crystal; symmetry; case; functional; remark; r2SCAN E_act for H₂O_ads dissociation [eV]; adsorption energy ΔE_ads of H₂O dissociated into neighboring fragments, calculated with r2SCAN [eV]; ETS for H₂O dissociation in r2SCAN [eV]
VNi15Sn4; P4/mmm; (115) surface; r²SCAN; on (115), nearest to Ni and V; 0.45; -2.04; -0.327